At the r²SCAN level, Nb2C (space group P-3m1, no. 164) (T/K = 600) shows a cubic force at classical thermal amplitudes (% of harmonic) of 16, a percentage of the inverse lifetime of heat-carrying phonons due to four-phonon collisions of 18 and a percentage contribution of tunneling to thermal conductivity of 0.00. According to r²SCAN+U, aeschynite-type YCrWO6 (T/K = 300) has a cubic force at classical thermal amplitudes (% of harmonic) of 14, a percentage of the inverse lifetime of heat-carrying phonons due to four-phonon collisions of 2 and a percentage contribution of tunneling to thermal conductivity of 5. At the r²SCAN level, breyite (CaSiO3) (space group P-1) (at 600 K) shows a cubic force at classical thermal amplitudes (% of harmonic) of 20, a percentage of the inverse lifetime of heat-carrying phonons due to four-phonon collisions of 13 and a percentage contribution of tunneling to thermal conductivity of 38. According to r²SCAN, corundum-type Mg4Nb2O9 (T/K = 300) has a cubic force at classical thermal amplitudes (% of harmonic) of 15, a percentage of the inverse lifetime of heat-carrying phonons due to four-phonon collisions of 5 and a percentage contribution of tunneling to thermal conductivity of 8. At the r²SCAN level, AlGeP (space group P3m1, no. 156) (T/K = 600) shows a cubic force at classical thermal amplitudes (% of harmonic) of 21, a percentage of the inverse lifetime of heat-carrying phonons due to four-phonon collisions of 14 and a percentage contribution of tunneling to thermal conductivity of 1. At the r²SCAN level, zinc-blende Ge0.5Si0.5 (T/K = 300) shows a cubic force at classical thermal amplitudes (% of harmonic) of 14, a percentage of the inverse lifetime of heat-carrying phonons due to four-phonon collisions of 12 and a percentage contribution of tunneling to thermal conductivity of 0.00. According to r²SCAN, Sc2(SeO3)2(SeO4) (space group P21/c, no. 14) (T/K = 300) has a cubic force at classical thermal amplitudes (% of harmonic) of 15. At the r²SCAN+U level, double perovskite Sr2NiMoO6 (space group I4/m, no. 87) (T/K = 600) shows a cubic force at classical thermal amplitudes (% of harmonic) of 21, a percentage of the inverse lifetime of heat-carrying phonons due to four-phonon collisions of 28 and a percentage contribution of tunneling to thermal conductivity of 38.